Task: estimate the HSEsol result for monoclinic CuNbO3 (space group C2/m).
Answer: total spin moment 0.00 μB per formula unit

Task: estimate the PBEsol result for ilmenite cobalt(II) titanate (remark: not the ground state).
Answer: total spin moment 0.00 μB per formula unit

Task: estimate the r2SCAN result for B20-type manganese monogermanide.
Answer: total spin moment 0.00 μB per formula unit

Q: What does r2SCAN+U give for CdVO3 (space group Pnma)?
A: The total spin moment is 1.0 μB per formula unit.

Q: What does r2SCAN give for rhombohedral CaSm2Ni2 (space group R-3m) (remark: 4f moments left out; the magnetic order is undecided)?
A: The total spin moment is 0.14 μB per formula unit.

Q: What does PBE+U give for rhombohedral Ca3MnPtO6 (space group R-3c)?
A: The total spin moment is 0.00 μB per formula unit.

Task: estimate the r2SCAN result for triclinic Na4Sb2O5 (space group P-1).
Answer: total spin moment 0.00 μB per formula unit

Task: estimate the r2SCAN+rVV10 result for La10Sb3Te3 (space group P-62m).
Answer: total spin moment 0.00 μB per formula unit

Q: What does HSE06 give for InNbO3 (space group Fd-3m)?
A: The total spin moment is 0.00 μB per formula unit.

Task: estimate the LDA result for monoclinic CoPtAl2 (space group P2_1).
Answer: total spin moment 0.00 μB per formula unit

Task: estimate the r2SCAN+U+rVV10 result for monoclinic C10H14MnO12 (space group C2/c).
Answer: total spin moment 5.00 μB per formula unit

Q: What does PBEsol give for monoclinic Fe2Co5Ni2Pd3 (space group C2/m) (remark: another spin order may be lower)?
A: The total spin moment is 16.48 μB per formula unit.